Computed values

Calculations on La₂PdPt₃Al₄ [P4̄m2] with r²SCAN yield a spectral reflectance R(λ) at 450 nm of 49 %, a spectral reflectance R(λ) at 550 nm of 55 %, a spectral reflectance R(λ) at 633 nm of 60 % and a spectral reflectance R(λ) at 650 nm of 62 %. With r²SCAN, we obtain for Zr₆Bi₂Te [Amm2] a spectral reflectance R(λ) at 450 nm of 45 %, a spectral reflectance R(λ) at 550 nm of 56 %, a spectral reflectance R(λ) at 633 nm of 58 % and a spectral reflectance R(λ) at 650 nm of 58 %. With r²SCAN, we obtain for La2ScIn [P4/mmm] a spectral reflectance R(λ) at 450 nm of 57 %, a spectral reflectance R(λ) at 550 nm of 56 %, a spectral reflectance R(λ) at 633 nm of 63 % and a spectral reflectance R(λ) at 650 nm of 63 %. Calculations on SrBi₂As₂ [R3̄m] with r2SCAN+rVV10 yield a spectral reflectance R(λ) at 450 nm of 47 %, a spectral reflectance R(λ) at 550 nm of 47 %, a spectral reflectance R(λ) at 633 nm of 40 % and a spectral reflectance R(λ) at 650 nm of 38 %.